Formula & Symmetry & Case & Functional & Remark & Result \\
\hline
tetragonal MgZrRh₂ & #123 & (110) surface & r²SCAN & - & work function Φ 4.2 eV \\
P63/mmc Nb2AlC(0001) on R-3c AlF3(0001) & - & - & r2SCAN+rVV10 with HSE06 band edges & this method failed a lab check: a barrier's change between two metals on one substrate & Schottky barrier height for electrons 2.43 eV; Schottky barrier height for holes 8.31 eV \\